First-principles data

HSE06 gives a neutral Na-on-K antisite (site 1 of 2) in K2NaGaI4 (P2/m) (32-atom cell, from the pure elements) an energy of formation of 0.5 eV.

r2SCAN predicts that a neutral O-site vacancy (V_O) in CaCu3Rh4O12 (Im-3) (in the oxygen-rich limit) (remark: Another defect let the crystal relax to a form that is 3 meV per atom lower, so the crystal may be unstable, though in a metal so small a gain may come from the sampling of k-points) has an energy of formation of 2.8 eV.

HSE06 predicts that a neutral Ag antisite on the As site (Ag_As) in Ag3AsSe4 (P-43m) (supercell size: 32 atoms, reference: pure elements) (remark: doubtful: it includes the strain energy of another functional's geometry) has an energy of formation of 2.4 eV.

HSE06 gives a neutral Al-site vacancy (V_Al) (4-fold site) in Y2AgZn4Al3 (P-4m2) (supercell size: 30 atoms, reference: pure elements) (remark: doubtful: it includes the strain energy of another functional's geometry) an energy of formation of 1.2 eV.

r2SCAN gives a neutral La-site vacancy (V_La) (site 2 of 5) in La14YAl (P4/mmm) (supercell size: 32 atoms, reference: pure elements) an energy of formation of 1.6 eV.

r2SCAN gives a neutral Y-site vacancy (V_Y) in CaY7Ag2GeSi6As3 (R3m) (in the yttrium-rich limit) an energy of formation of 4.7 eV.

PBEsol gives a neutral Se-site vacancy (V_Se) in KAuSe2 (P4/mbm) (supercell size: 32 atoms, reference: pure elements) an energy of formation of 1.5 eV.

PET-OMat-S (machine-learned potential) predicts that a neutral Ir antisite on the Zr site (Ir_Zr) in Zr2Ir3PtSi4 (P-4m2) (supercell size: 40 atoms, reference: pure elements) has an energy of formation of 3.5 eV.

r²SCAN+rVV10 gives a neutral Si-site vacancy (V_Si) in SiAs4Se8 (F-43m) (in the silicon-rich limit) an energy of formation of 2.1 eV.

r2SCAN gives neutral interstitial O (O_i) in BaBiBO4 (C2/m) (supercell size: 42 atoms, reference: pure elements) an energy of formation of 0.7 eV.

PBEsol predicts that a neutral Al vacancy (site 1 of 4) in CuAl7 (P4/mmm) (32-atom cell, Al-rich) (remark: doubtful) has an energy of formation of 0.8 eV.

r2SCAN gives a neutral Ge vacancy in Ir3Ge7 (Im-3m) (site 12d at 0.25 0 0.5, Ge-rich) an energy of formation of 0.1 eV.

PBEsol gives neutral interstitial N (N_i) in PdIn2 (I4/mcm) (supercell of 24 atoms, under indium-rich conditions) an energy of formation of 1.4 eV.

PBEsol gives a neutral K-site vacancy (V_K) (next to 4 K and 6 Tl) in KTl (Cmce) (supercell of 24 atoms, under thallium-rich conditions) an energy of formation of 0.8 eV.

r²SCAN+D3(BJ) gives a neutral Al vacancy in In3AlN4 (Pmm2) (32-atom cell, from the pure elements) an energy of formation of 9.3 eV.

r2SCAN gives a neutral Fe antisite on the Cr site (Fe_Cr) in CrFe2Ni5 (I4/mmm) (supercell size: 32 atoms, reference: pure elements) (remark: doubtful: it includes the strain energy of another functional's geometry) an energy of formation of -1.2 eV.

r2SCAN gives a neutral Pd-site vacancy (V_Pd) in Zr4Pd2O (Fd-3m) (in the palladium-rich limit) an energy of formation of 2.2 eV.

PBEsol predicts that a neutral Na-site vacancy (V_Na) in CsRbNa2S2 (P4mm) (supercell size: 48 atoms, reference: pure elements) has an energy of formation of 2.7 eV.

HSE06 gives neutral interstitial Ar (Ar_i) in GdMnGe2O7 (Cmme) (supercell size: 44 atoms, reference: pure elements) (remark: doubtful: it includes the strain energy of another functional's geometry) an energy of formation of 5.9 eV.

PBEsol gives a neutral Cu antisite on the Ni site (Cu_Ni) in NiCu (P63/mmc) (supercell of 36 atoms, under copper-rich conditions) an energy of formation of 0.0 eV.

r2SCAN gives a neutral Ti-site vacancy (V_Ti) in Ti3Ru5B2 (P4/mbm) (in the titanium-rich limit) an energy of formation of 4.2 eV.

r2SCAN predicts that a neutral O-site vacancy (V_O) in Cu3WO6 (Pa-3) (24d site (0.09, 0.72, 0.7), O-rich conditions) has an energy of formation of 3.0 eV.

r2SCAN gives a neutral Si-site vacancy (V_Si) in tetragonal Ta5Si3 (Wyckoff 4a, (x, y, z) = (0, 0, 0.25), Si-rich chemical potentials) an energy of formation of 3.1 eV.

r2SCAN predicts that a neutral Ba-site vacancy (V_Ba) in Ba2MgB6O12 (R-3) (in the barium-rich limit) has an energy of formation of 11.7 eV.